{"compound": "Zn2SrOS2", "space_group": "Pmn2_1", "method": "GGA-PBE", "unit cell volume [Å³]": 241.3, "number of formula units Z": 2}
{"compound": "Ga2Se2Te", "space_group": "R-3m", "method": "rev-vdW-DF2", "cell volume (hexagonal axes, 15 atoms) [Å³]": 356.8, "volume per atom [Å³]": 23.78}
{"compound": "InAl3P4", "space_group": "P-43m", "method": "GFN1-xTB (tight binding)", "volume of the unit cell [Å³]": 181.1, "number of formula units Z": 1}
{"compound": "ZrMo2O8 (zirconium molybdate)", "space_group": "P-3m1", "method": "r²SCAN+rVV10", "unit cell volume [Å³]": 167.9, "number of atoms in the cell": 11}
{"compound": "InScY2N4", "space_group": "R3m", "method": "PET-MAD-S 1.6+D3(BJ) (machine-learned potential)", "unit-cell volume (hexagonal axes) [Å³]": 315.4, "number of atoms in the cell": 24}
{"compound": "CoPtPdNi", "space_group": "Pm", "method": "PET-OMat-S (machine-learned potential)", "volume of the unit cell [Å³]": 106.3, "number of formula units Z": 2}
{"compound": "TaTi3Se8", "space_group": "P-3m1", "method": "rev-vdW-DF2", "volume of the unit cell [Å³]": 260.5, "number of atoms in the cell": 12}
{"compound": "NaCu2ScSi2Se6", "space_group": "C2", "method": "r²SCAN+rVV10", "unit-cell volume [Å³]": 567.8, "number of formula units Z": 2}
{"compound": "SnInNi2Cu4", "space_group": "Imma", "method": "HSE06", "cell volume V [Å³]": 439.3, "number of atoms in the cell": 32}
{"compound": "Ta2O5 (tantalum pentoxide)", "space_group": "Pmm2", "method": "MACE-MPA-0 (machine-learned potential)", "remark": "doubtful", "conventional cell volume [Å³]": 178.9, "number of atoms in the cell": 14}
{"compound": "AlTlPo2", "space_group": "I4/mcm", "method": "rSCAN", "cell volume (Z = 4) [Å³]": 545.8}
{"compound": "MgCu2SiS4", "space_group": "Pmn2_1", "method": "HSE06", "conventional cell volume [Å³]": 303.7, "number of formula units Z": 2, "volume per atom [Å³]": 18.98}